First-principles data

When AgPb2Mg2V3O12 (I4_1/acd) is calculated with r²SCAN+U, the volume of the conventional unit cell (Z = 8) is 2077 Å³.
When Co4Ga3Al (R-3m) is calculated with DFT-r2SCAN, the volume of the conventional unit cell (hexagonal axes) is 274.4 Å³ and the number of atoms in the cell is 24.
We ran PET-OMat-S (machine-learned potential) on Ag2GaBSSe3 (P1) and found that its volume of the conventional unit cell is 173.6 Å³, its number of atoms in the cell is 8 and its volume per atom is 21.70 Å³.
When face-centered cubic cobalt metal is calculated with RPBE, the volume of the conventional unit cell is 45.14 Å³, the number of atoms in the cell is 4 and the volume per atom is 11.29 Å³.
When L12 LuPd3 is calculated with AM05, the volume of the conventional unit cell is 64.88 Å³ and the number of formula units Z is 1.
We ran r²SCAN+rVV10 on lead dibromide (P3m1) and found that its volume of the conventional unit cell (Z = 3) is 316.1 Å³ and its volume per atom is 35.12 Å³.
We ran revPBE on fcc platinum and found that its volume of the conventional unit cell is 63.16 Å³, its number of atoms in the cell is 4 and its volume per atom is 15.79 Å³.
When Ga3Mo2S7 (P-6) is calculated with DFT-r2SCAN, the volume of the conventional unit cell (Z = 2) is 523.7 Å³.
When In2SnO5 (Cmcm) is calculated with DFT-r2SCAN, the volume of the conventional unit cell is 452.5 Å³ and the number of formula units Z is 4.
We ran r²SCAN+rVV10 on SnC2N2S2 (P-1) and found that its volume of the conventional unit cell is 270.8 Å³, its number of atoms in the cell is 14 and its volume per atom is 19.35 Å³.
We ran r²SCAN+rVV10 on CsBaBr3 (R3c) and found that its volume of the conventional unit cell (hexagonal axes) is 1363 Å³ and its number of atoms in the cell is 30.
We ran DFT-HSE06 on rubidium hexafluorotantalate(V) (Fm-3m) and found that its volume of the conventional unit cell is 846.7 Å³, its number of formula units Z is 4 and its volume per atom is 26.46 Å³.